Calculated properties

| formula | space group | theory | result |
|---|---|---|---|
| ZrZn₂Al₅ | I4/mmm, no. 139 | r2SCAN meta-GGA | states at the Fermi level per eV per atom of its element (Zr 4d) 0.86; states at the Fermi level per eV per atom of its element (Zn 3d) 0.019; states at the Fermi level per eV per atom of its element (Al 3p) 0.25 |
| SrCoGe2 | Cmcm | r2SCAN meta-GGA | states at the Fermi level per eV per atom of its element (Sr 4d) 0.27; states at the Fermi level per eV per atom of its element (Co 3d) 0.96; states at the Fermi level per eV per atom of its element (Ge 4s) 0.034; states at the Fermi level per eV per atom of its element (Ge 4p) 0.27 |
| WH | P63/mmc | r2SCAN meta-GGA | states at the Fermi level per eV per atom of its element (W 5d) 0.55; states at the Fermi level per eV per atom of its element (H 1s) 0.007 |
| Zr₂IrPt₅ | Pbam, no. 55 | r2SCAN meta-GGA | states at the Fermi level per eV per atom of its element (Zr 4d) 0.10; states at the Fermi level per eV per atom of its element (Ir 5d) 0.75; states at the Fermi level per eV per atom of its element (Pt 5d) 0.40 |